Simulation summary

When BaSiO3 (R-3m) is calculated with BLYP, the cell volume (hexagonal axes) is 572.8 Å³ and the number of atoms in the cell is 45.

We ran DFT-PBEsol on orthorhombic Li2GeTe3 (Imm2, orthorhombic) and found that its cell volume (Z = 2) is 353.6 Å³ and its volume per atom is 29.47 Å³.

We ran DFT-r2SCAN on orthorhombic Zn2TiON2 (Cmc21, orthorhombic) and found that its cell volume (24 atoms) is 290.6 Å³.

We ran DFT-r2SCAN on orthorhombic ZrPdIn2 (Cmcm, orthorhombic) and found that its cell volume is 324.5 Å³ and its number of formula units Z is 4.

We ran PET-MAD-S 1.6 (machine-learned potential) on TaSiC2 (P3m1) and found that its cell volume is 97.95 Å³, its number of atoms in the cell is 8 and its volume per atom is 12.24 Å³.

We ran DFT-HSE06 on cubic Au2ZnIn3 (Pn-3m, cubic) and found that its cell volume (Z = 2) is 269.5 Å³.

When tetragonal Sc2SnO2 (I4/mmm, tetragonal) is calculated with r2SCAN+rVV10, the cell volume is 168.8 Å³ and the number of atoms in the cell is 10.

We ran PET-MAD-S 1.6 (machine-learned potential) on SnS (Pnma) and found that its cell volume (8 atoms) is 202.6 Å³ and its volume per atom is 25.32 Å³.

We ran DFT-PBE on orthorhombic Li2GaAlGe2 (Ima2, orthorhombic) and found that its cell volume (48 atoms) is 880.6 Å³.

When Cu3O4 (Cmmm) is calculated with r2SCAN+U, the cell volume is 174.4 Å³ and the number of formula units Z is 2.

When orthorhombic Rb2V3O6F5 (Amm2, orthorhombic) is calculated with DFT-r2SCAN, the cell volume (Z = 2) is 463.7 Å³.

We ran DFT-r2SCAN on orthorhombic CoIr (Pmmn, orthorhombic) and found that its cell volume is 51.24 Å³, its number of atoms in the cell is 4 and its volume per atom is 12.81 Å³.

We ran PET-OMat-S (machine-learned potential) on BaZn2Bi2 (I4/mmm) and found that its cell volume (10 atoms) is 293.2 Å³.

When tetragonal lithium monoarsenide (P4/mmm, tetragonal) is calculated with PET-OMAD-S (machine-learned potential), the cell volume is 31.37 Å³, the number of atoms in the cell is 2 and the volume per atom is 15.68 Å³.

We ran DFT-HSE06 on hexagonal Na3Ba3As2Bi (P-62m, hexagonal) and found that its cell volume is 289.5 Å³, its number of formula units Z is 1 and its volume per atom is 32.17 Å³.

When hexagonal GeTiO4 (P63, hexagonal) is calculated with rigid-ion Morse (force field) (remark: doubtful), the cell volume is 264.2 Å³, the number of atoms in the cell is 12 and the volume per atom is 22.02 Å³.